DFT results

When Ir4CoAl5 (space group #123) is calculated with PET-OMat-S (machine-learned potential), the unit cell volume is 133.0 Å³ and the number of atoms in the cell is 10.
When Pt3AgO (space group Pm) is calculated with DFT-r2SCAN, the conventional cell volume (40 atoms) is 592.8 Å³.
When EuZn (space group #62) is calculated with HSE12s, the cell volume is 253.1 Å³, the number of formula units Z is 4 and the volume per atom is 31.64 Å³.
We ran DFT-r2SCAN on layered perovskite Sr2MoO4 (space group #139) and found that its conventional cell volume is 198.4 Å³ and its number of formula units Z is 2.
We ran PET-MAD-S 1.6 (machine-learned potential) on Zn2SnGeAs4 (space group #82) and found that its unit-cell volume (16 atoms) is 382.9 Å³.
When Sr4YbF10 (space group #139) is calculated with DFT-r2SCAN, the volume of the conventional unit cell is 473.1 Å³, the number of formula units Z is 2 and the volume per atom is 15.77 Å³.
When CuGeP2 (space group #122) is calculated with PET-OMAD-S (machine-learned potential), the volume of the conventional unit cell is 293.3 Å³ and the number of atoms in the cell is 16.
We ran PET-OMat-S+D3(BJ) (machine-learned potential) on ordered Mg0.5Zn0.5O (space group #164) and found that its unit cell volume (12 atoms) is 115.9 Å³ and its volume per atom is 9.658 Å³.